Calculated properties

Within PBE, rock-salt strontium monotelluride (space group Fm$\bar{3}$m, #225) (at p = 0.5 GPa) is found to have a hole mass (harmonic mean over directions) of 0.356 m_e.

Within PBE, yttrium scandium indium nitride (YScInN$_{3}$) (space group I4mm, #107) is found to have a hole mass (harmonic mean over directions) of 0.379 m_e.

Within LDA, LaYO3 (space group P3m1) (at 6 GPa) (remark: doubtful) is found to have a hole mass (harmonic mean over directions) of 1.111 m_e.

Within PBE, magnesium zinc oxide (Mg$_{2}$ZnO$_{3}$) (space group I4/mmm, #139) (+2.25% (001) biaxial strain) is found to have a hole mass (harmonic mean over directions) of 0.893 m_e.

Within PBE, Na$_{4}$H$_{3}$I (space group Pm$\bar{3}$m, #221) is found to have a hole mass (harmonic mean over directions) of 1.392 m_e, a shear modulus (Hill average) of 11.70 GPa, a Young's modulus (Hill average) of 28.75 GPa, a highest zone-centre vibration of the computed cell of 509.9 cm⁻¹, a Poisson's ratio (Hill average) of 0.229 and a longitudinal speed of sound in a polycrystal of 4.083 km/s.

Within PBE, CsLiMoO4 (space group Cm) (remark: doubtful) is found to have a hole mass (harmonic mean over directions) of 7.369 m_e.

Within PBE+D3(BJ), ZnSiN$_{2}$ (zinc silicon nitride) (space group R3m, #160) is found to have a hole mass (harmonic mean over directions) of 0.588 m_e, a shear modulus (Hill average) of 91.11 GPa, a Young's modulus (Hill average) of 233.6 GPa, an elastic constant C11 of 324.7 GPa and an elastic constant C12 of 113.8 GPa.

Within PW91, wurtzite beryllium monoxide (space group P6$_{3}$mc, #186) (at p = 3 GPa) is found to have a hole mass (harmonic mean over directions) of 1.051 m_e.

Within PBE, yttrium scandium aluminum nitride (YSc$_{4}$Al$_{2}$N$_{7}$) (space group Cm, #8) is found to have a hole mass (harmonic mean over directions) of 0.447 m_e.

ScAlBN$_{3}$ (space group P3m1, #156) was studied in PBE, where its hole mass (harmonic mean over directions) equals 1.362 m_e.

NaInO2 (space group R-3m) (+1% uniaxial strain along [0001]) was studied in mBJ (remark: doubtful), where its hole mass (harmonic mean over directions) equals 1.859 m_e.

wurtzite beryllium telluride (space group P6$_{3}$mc, #186) was studied in PBE, where its hole mass (harmonic mean over directions) equals 0.341 m_e.

Within WC, MgO (space group Fm-3m) (-3.6% biaxial strain in the (111) plane, other dimensions held) is found to have a hole mass (harmonic mean over directions) of 0.863 m_e, an energy relative to the unstrained cell of 34.03 meV/atom and a mean in-plane stress, positive in tension of -17.46 GPa.

GeSi$_{9}$ (space group R3m, #160) was studied in GFN1-xTB (tight binding), where its hole mass (harmonic mean over directions) equals 0.288 m_e, its shear modulus (Hill average) equals 45.38 GPa, its Young's modulus (Hill average) equals 115.2 GPa, its elastic constant C11 equals 150.7 GPa and its elastic constant C12 equals 53.42 GPa.

Within vdW-DF-C09, YGaN2 (space group I-42d) is found to have a hole mass (harmonic mean over directions) of 1.020 m_e.

Within optB88-vdW, ilmenite cadmium metastannate (space group R$\bar{3}$, #148) (remark: doubtful) is found to have a hole mass (harmonic mean over directions) of 2.618 m_e.

potassium tin bromide (KSn$_{2}$Br$_{5}$) (space group I4/mcm, #140) was studied in PBEsol, where its hole mass (harmonic mean over directions) equals 1.457 m_e.

Within LDA, antifluorite dirubidium sulfide (at p = 4 GPa) (remark: doubtful) is found to have a hole mass (harmonic mean over directions) of 1.838 m_e.

Within PBEsol, Ga$_{2}$AlP$_{2}$Sb (space group I$\bar{4}$m2, #119) (fixed Ga$_{2}$AlP$_{2}$As cell) is found to have a hole mass (harmonic mean over directions) of 0.198 m_e.

Within LDA, yttrium scandium gallium nitride (YScGa$_{2}$N$_{4}$) (space group P4mm, #99) (fixed YScIn$_{2}$N$_{4}$ cell) is found to have a hole mass (harmonic mean over directions) of 0.292 m_e.

Within PBEsol, NaLi$_{2}$Sc$_{3}$N$_{3}$Cl$_{3}$ (space group Cm, #8) (remark: doubtful) is found to have a hole mass (harmonic mean over directions) of 4.686 m_e.

Within PBEsol, antifluorite dipotassium telluride (under uniaxial strain of +2% in the [001] direction) (remark: doubtful) is found to have a hole mass (harmonic mean over directions) of 5.326 m_e.

indium gallium aluminum phosphide (In$_{4}$GaAlP$_{6}$) (space group Cm, #8) (under uniaxial strain of -3% in the [100] direction) was studied in rVV10, where its hole mass (harmonic mean over directions) equals 0.209 m_e.

Within PBE, Al$_{2}$PAs (space group P3m1, #156) (-1.2% (11$\bar{2}$0) biaxial strain) is found to have a hole mass (harmonic mean over directions) of 0.333 m_e, an energy relative to the unstrained cell of 3.128 meV/atom and a mean in-plane stress, positive in tension of -1.851 GPa.